With DFT (r2SCAN), we obtain for LiMn2Si4B24 [P1, No. 1] a ΔE_f of -0.1 eV/atom.
With r2SCAN+rVV10, we obtain for Ti2Ta4Nb5 [P-1, No. 2] a ΔE_f of 0.0 eV/atom.
Calculations on AuNO2F6 [P2/m] with DFT (LDA) (remark: doubtful: it includes the strain energy of another functional's geometry) yield a ΔE_f of -1.0 eV/atom.
With PET-MAD-S 1.6 (machine-learned potential), we obtain for Ga3AlBP5 [R3m, No. 160] a ΔE_f of -0.4 eV/atom.
With PET-OMat-S (machine-learned potential), we obtain for Cr2MoVN4 [P-6m2] (P-6m2 order with 9% unlike pairs) a ΔE_f of -0.7 eV/atom.
With rev-vdW-DF2, we obtain for trirutile zinc antimonate a ΔE_f of -1.5 eV/atom.
Calculations on TiReSe2Te2 [C2/m, No. 12] with rev-vdW-DF2 yield a ΔE_f of -0.5 eV/atom.
Calculations on Hf2NbFe [Cmcm] with DFT (r2SCAN) yield a ΔE_f of 0.1 eV/atom.
With DFT (r2SCAN), we obtain for Ba6CuIn2N [C2/m, No. 12] a ΔE_f of -0.4 eV/atom.
Calculations on Rb3Cu2Br7 [Ccce, No. 68] with r2SCAN+U+rVV10 yield a ΔE_f of -1.2 eV/atom.
With r2SCAN+rVV10, we obtain for SrCI [C2/m, No. 12] a ΔE_f of -1.0 eV/atom.
Calculations on Sc3Pd12Cu [P4/mmm, No. 123] with DFT (r2SCAN) yield a ΔE_f of -0.7 eV/atom.
With r2SCAN+rVV10, we obtain for a random solid solution of S0.373Te0.627 [P3121, No. 152] a ΔE_f of 0.1 eV/atom.
Calculations on platinous sulfide [P42/mmc, No. 131] with BLYP yield a ΔE_f of -0.5 eV/atom. Measurements on PtS (P42/mmc) find a formation enthalpy of -81.6 kJ/mol (cooperite).
With DFT (r2SCAN), we obtain for RbCoUN3 [P21/m, No. 11] a ΔE_f of -0.8 eV/atom.
Calculations on Ag2AcLaSe4 [P2/m, No. 10] with SevenNet-l3i5 (machine-learned potential) yield a ΔE_f of -1.2 eV/atom.
With AM05, we obtain for Y2CoNiSe6 [R-3, No. 148] a ΔE_f of -1.0 eV/atom.
Calculations on BaAgSeF [P4/nmm] with DFT (r2SCAN) yield a ΔE_f of -2.3 eV/atom.
Calculations on Ga3AlN2As2 [P3m1, No. 156] with hybrid DFT (HSE06) yield a ΔE_f of -0.2 eV/atom.
Calculations on Sc4CuAgGa6 [Fmm2] with DFT (LDA) (remark: doubtful: it includes the strain energy of another functional's geometry) yield a ΔE_f of -0.6 eV/atom.
Calculations on TaRh5Ga4 [P4/mmm] with DFT (r2SCAN) yield a ΔE_f of -0.7 eV/atom.
Calculations on NaCuHgHfSSe3 [P1, No. 1] with MS2 (remark: doubtful: it includes the strain energy of another functional's geometry) yield a ΔE_f of -0.7 eV/atom.
With DFT (LDA), we obtain for Pt3NiS8 [R-3m, No. 166] (remark: doubtful: it includes the strain energy of another functional's geometry) a ΔE_f of -0.5 eV/atom.
With DFT (r2SCAN), we obtain for Li2MgGeSe4 [Pmn21, No. 31] a ΔE_f of -1.1 eV/atom.
Calculations on NaZnSH [R-3m, No. 166] with DFT (PBEsol) yield a ΔE_f of -0.6 eV/atom.
With HSE06+D3, we obtain for gallium monoarsenide a ΔE_f of -0.4 eV/atom. In experiments on GaAs (F-43m), the formation enthalpy is -71 kJ/mol (298 K).
Calculations on MgRuIn2 [Cmcm, No. 63] with DFT (r2SCAN) yield a ΔE_f of -0.1 eV/atom.
With DFT (r2SCAN), we obtain for La2Au2Al [Immm, No. 71] a ΔE_f of -0.8 eV/atom.
With DFT (r2SCAN), we obtain for SrTaON2 [C2/m, No. 12] a ΔE_f of -1.8 eV/atom.
Calculations on LiHgVO4 [Imma, No. 74] with r2SCAN+U yield a ΔE_f of -1.8 eV/atom.
With DFT (r2SCAN), we obtain for Tl3SbO7 [Cmcm] a ΔE_f of -1.0 eV/atom.
Calculations on TlPa(BO3)2 [C2/c, No. 15] with DFT (r2SCAN) yield a ΔE_f of -2.8 eV/atom.